Computed values

scandium hafnium palladium germanide (Sc2HfPd3Ge3) (space group Amm2, orthorhombic) was studied in DFT (r2SCAN), where its unit cell volume (Z = 2) equals 306.4 Å³.
titanium diboride (TiB2) (space group I41/amd, tetragonal) was studied in MACE-MPA-0 (machine-learned potential), where its unit cell volume (12 atoms) equals 101.0 Å³ and its volume per atom equals 8.419 Å³.
Within DFT-PBEsol, AuInSn (space group F-43m) is found to have a unit cell volume (Z = 4) of 287.7 Å³.
intermetallic MgPd2Zn (space group Fm-3m, cubic) was studied in DFT (LDA), where its unit cell volume (16 atoms) equals 223.4 Å³.